Simulation summary

At the r2SCAN level, Ti4La2O11 (C2/c, no. 15) (temperature: 600 K) shows a frequency below which heat is carried (50%) of 52 cm-1 and a frequency below which heat is carried (90%) of 287 cm-1.